DFT results

Nb$_2$CAs MAX phase (space group P6$_3$/mmc, #194), (0001) plane strained biaxially by +0.75% by r²SCAN → lattice strain perpendicular to the (0001) planes -0.597 %
hcp magnesium (space group P6$_3$/mmc, #194), (0001) plane strained biaxially by +3% by PBEsol → lattice strain perpendicular to the (0001) planes -1.828 %
CdI2-type rhodium ditelluride, (0001) plane strained biaxially by -2.4% by PBEsol → lattice strain perpendicular to the (0001) planes 2.823 %
NiAs-type IrSn, (0001) plane strained biaxially by -1.6% by PBEsol → lattice strain perpendicular to the (0001) planes 1.408 %
alpha-B (space group R-3m), -2% biaxial strain in the (0001) plane by PBEsol → lattice strain perpendicular to the (0001) planes 0.327 %
Zr2N2S (space group P-3m1), +1% biaxial strain in the (0001) plane by PBEsol → lattice strain perpendicular to the (0001) planes -0.780 %
magnesium germanium nitride (space group R3m, #160), (0001) plane strained biaxially by -2.4% by PBEsol → lattice strain perpendicular to the (0001) planes 0.953 %
Mo$_3$VS$_7$Se (space group P3m1, #156), (0001) plane strained biaxially by -1.5% by rev-vdW-DF2 → lattice strain perpendicular to the (0001) planes 0.664 %
Pt-Al compound Pt$_2$Al$_3$ (space group P$\bar{3}$m1, #164), (0001) plane strained biaxially by -1.5% by PBEsol → lattice strain perpendicular to the (0001) planes 1.241 %
MgCo6Ge3Si3 (space group P-6m2), +1.2% biaxial strain in the (0001) plane by PBE → lattice strain perpendicular to the (0001) planes -0.456 %
YInAlN$_3$ (yttrium indium aluminum nitride) (space group P3m1, #156), (0001) plane strained biaxially by -3% by PBEsol → lattice strain perpendicular to the (0001) planes 1.546 %
ZnGeN2 (space group R-3m), -1.2% biaxial strain in the (0001) plane by PBEsol → lattice strain perpendicular to the (0001) planes 0.540 %
lithium nitrate (space group R$\bar{3}$c, #167), (0001) plane strained biaxially by +2.4% by PBEsol → lattice strain perpendicular to the (0001) planes -1.077 %